First-principles data

We ran r2SCAN+rVV10 on rhombohedral KS2Zr (R-3m) and found that its net magnetic moment per f.u. is 0.00 Bohr magnetons. When Sc2Hf3Co3Cu2Sn2Sb3 (R3m) is calculated with r2SCAN, the net magnetic moment per f.u. is 0.00 Bohr magnetons. When BaMnFeO4 (Cmc21) is calculated with PBE+U, the net magnetic moment per f.u. is 0.00 Bohr magnetons. When hexagonal Al2Ca3Si4 (P-62m) is calculated with r2SCAN, the net magnetic moment per f.u. is 0.00 Bohr magnetons. When triclinic Ge7O32Sr16V (P1) is calculated with r2SCANh (remark: the magnetic order is undecided), the net magnetic moment per f.u. is 1.00 Bohr magnetons. We ran PBEsol+SOC on trigonal ClCrS (P3m1) and found that its net magnetic moment per f.u. is 3.00 Bohr magnetons. We ran r2SCAN on monoclinic BaBiF7Sn (P21) and found that its net magnetic moment per f.u. is 0.00 Bohr magnetons. When ZnC2N4H2 (Pnnm) is calculated with r2SCAN+rVV10, the net magnetic moment per f.u. is 0.00 Bohr magnetons. When orthorhombic Ba2O3Pu (Cmc21) is calculated with r2SCAN, the net magnetic moment per f.u. is 0.00 Bohr magnetons. We ran r2SCAN on ramsdellite MnO2 and found that its net magnetic moment per f.u. is 0.00 Bohr magnetons. We ran r2SCAN+rVV10 on LuAlO3 (Pnma) and found that its net magnetic moment per f.u. is 0.00 Bohr magnetons. When Ca2VN3 (C2/c) is calculated with r2SCAN, the net magnetic moment per f.u. is 0.00 Bohr magnetons. When tetragonal Be2SSe (I-42d) is calculated with HSE06, the net magnetic moment per f.u. is 0.00 Bohr magnetons. We ran r2SCAN on HgMn(SCN)4 (I-4) and found that its net magnetic moment per f.u. is 0.00 Bohr magnetons. When hexagonal CuMoN4Zr2 (P-6m2) is calculated with r2SCAN (remark: the magnetic order is undecided), the net magnetic moment per f.u. is 0.82 Bohr magnetons. When CuAl2-type FeGe2 is calculated with revTPSS (remark: in its own antiferromagnetic order), the net magnetic moment per f.u. is 0.00 Bohr magnetons.